- PbSn4SiN2 (P2/m): r2SCAN volume per atom 20 A^3/atom
- Ru2CeGe2 (I4/mmm): HSE06 calculated VBM–CBM gap 0.0 eV [measured: band gap 0 eV (a metal, no gap)]
- Al4Ni2PtIr (I4mm), uniaxial strain ε = +1.5% along [110]: HSE12s+SOC density of electronic states g(E) within roughly 0.2 eV on either side of the Fermi level 0.289 states/eV per atom
- Zn3Ti5 (Cmmm): LDA (remark: doubtful: it includes the strain energy of another functional's geometry) formation energy from the elements -0.1 eV per atom